Calculated properties

According to dielectric-dependent PBE0, a-Ga0.9Si0.1O1.55 on a SiGe substrate (remark: a learned potential made the glass; this method failed its lab check) has a theoretical Eg,ins of 5.165 eV.

At the r2SCAN+rVV10 level, Sn-119 Mossbauer data on rhombohedral C21H21ClSn in R3, rhombohedral shows an isomeric shift of Sn referred to CaSnO3 or SnO2 of 1.65 mm/s, a quadrupolar splitting for Sn of -3.27 mm/s, a Vzz at the Sn nucleus of 39.5 ×10²¹ V/m² and an EFG asymmetry (Sn) of 0.00.

At the RPBE level, a (10-11) slab of trigonal Ti4In2ON in P-3m1, trigonal (remark: on (10−11), with the saddle 0.20 eV below the gas) shows a dissociative adsorption barrier of gas-phase H2O (RPBE) of 0.00 eV.

At the DFT (r2SCAN) level, Fe3Pd2 in I4/mmm shows a theoretical E_gap of 0.0 eV.

At the DFT (r2SCAN) level, the Au 4f level in purple plague (AuAl2) in Fm-3m, cubic (reference: gold, in space group 225) shows a BE relative to EF of 85.87 eV, a core-level shift of 1.87 eV, an initial-state shift of 1.91 eV and a screening contribution to ΔEB of -0.04 eV.

According to DFT (r2SCAN), BaRh5P2 in Immm has a Vzz at the Ba nucleus of 7.02 ×10²¹ V/m², an EFG asymmetry (Ba) of 0.14, an unsigned quadrupole coupling constant (QCC) of Ba of 40.1 MHz, a highest Ba NQR frequency of 20.1 MHz, a Vzz at the P nucleus of 4.16 ×10²¹ V/m² and an EFG asymmetry (P) of 0.39.

According to r2SCAN+rVV10, Ti2Te3 in P21/m has a g(EF) of 0.44 per eV per atom.

At the DFT (r2SCAN) level, amorphous SiO2/HfO2 with a mixed-oxide dipole layer (75% Th, 25% Li) (remark: a learned potential made the glass) shows a threshold-voltage change (ΔVTH) of -0.634 V, an extra thickness of 2.61 Å and an energy difference ΔE per cation relative to the parent oxide crystal of 0.253 eV.

According to DFT (r2SCAN), Ba4Mg3 in I4/mmm (remark: metallic, and in good metals electrons carry most of the heat) has a bulk modulus divided by modulus of rigidity of 1.66, a longitudinal sound velocity vL of 2.70 km/s, a vt of 1.56 km/s, a mean sound speed of 1.73 km/s, a Debye temp. of 144 K and a minimum lattice thermal conductivity of 0.25 W/mK.

At the HISS+SOC level, orthorhombic Cs2AuAs in Cmcm, orthorhombic shows a theoretical E_gap of 1.5 eV.

At the r2SCAN+rVV10 level, orthorhombic La3SbP in Pnma, orthorhombic shows a closest La–P contact distance of 2.82 Å and a closest La–Sb contact distance of 3.36 Å.

According to DFT (r2SCAN), hexagonal La2O2Te in P63/mmc, hexagonal has a shear modulus of 45.3 GPa, an E-modulus of 116 GPa, a negative ratio of transverse to axial strain of 0.28, a density of 6.39 g cm⁻³, an incompressibility K of 85.8 GPa and an A^U of 0.18.

As measured, As2S3 (amorphous) has a bulk modulus of 13 GPa. At the r2SCAN+rVV10 level, As2S3 in Pnma shows a K0 of 27 GPa.

According to rVV10, monoclinic Hf3TeSe2H3I3 in Cm, monoclinic has a mean atomic volume of 22 Å³ per atom.

According to PET-OMat-S (machine-learned potential), rhombohedral ZnAlAsS in R3m, rhombohedral has a K0 of 64 GPa.

According to Meep, on r2SCAN, monoclinic Bi5Ir2O12 in C2/m, monoclinic (gap: HSE06) has a two-pitch best-focus delta of the mask of 7.2 nm and a dense-line contrast of the mask of 99.4 %.